DFT results

r2SCAN+U, quasi-harmonic to first order, at constant pressure, with the electrons' part, if any run on Mn2SrO3 (Immm) finished: r2SCAN+U isobaric heat capacity at 300 K = 131.4 J/(mol K)
r2SCAN+U, quasi-harmonic to first order, at constant pressure, with the electrons' part, if any run on NiMgSiO4 (Imma) finished: r2SCAN+U isobaric heat capacity at 300 K = 119.0 J/(mol K)
r2SCAN+U, quasi-harmonic to first order, at constant pressure, with the electrons' part, if any run on MoCaO3 (Pnma) finished: r2SCAN+U isobaric heat capacity at 300 K = 99.5 J/(mol K)
r2SCAN+U, quasi-harmonic to first order, at constant pressure, with the electrons' part, if any run on Sc8Ni2BaO15 (Cmc2_1) finished: r2SCAN+U isobaric heat capacity at 300 K = 512 J/(mol K)
r2SCAN+U, quasi-harmonic to first order, at constant pressure, with the electrons' part, if any run on NiAsO3 (P-31m) finished: r2SCAN+U isobaric heat capacity at 300 K = 93.5 J/(mol K)
r2SCAN+U, quasi-harmonic to first order, at constant pressure, with the electrons' part, if any run on Ni2V2O7 (P21/c) finished: r2SCAN+U isobaric heat capacity at 300 K = 201 J/(mol K)
r2SCAN+U, quasi-harmonic to first order, at constant pressure, with the electrons' part, if any run on low-temperature 2H-barium manganite (BaMnO3) finished: r2SCAN+U isobaric heat capacity at 300 K = 97.5 J/(mol K)
r2SCAN+U, quasi-harmonic to first order, at constant pressure, with the electrons' part, if any run on double perovskite MoNiBa2O6 finished: r2SCAN+U isobaric heat capacity at 300 K = 205 J/(mol K)
r2SCAN+U, quasi-harmonic to first order, at constant pressure, with the electrons' part, if any run on Cr2TeO6 (P42/mnm) finished: r2SCAN+U isobaric heat capacity at 300 K = 157.5 J/(mol K)
r2SCAN+U, quasi-harmonic to first order, at constant pressure, with the electrons' part, if any run on Mo7Sm7O30 (R-3) finished: r2SCAN+U isobaric heat capacity at 300 K = 845 J/(mol K)
r2SCAN+U, quasi-harmonic to first order, at constant pressure, with the electrons' part, if any run on TiRhSbO6 (P4_2nm) finished: r2SCAN+U isobaric heat capacity at 300 K = 162.9 J/(mol K)
r2SCAN+U, quasi-harmonic to first order, at constant pressure, with the electrons' part, if any run on ZrMnO3 (R3c) finished: r2SCAN+U isobaric heat capacity at 300 K = 101.0 J/(mol K)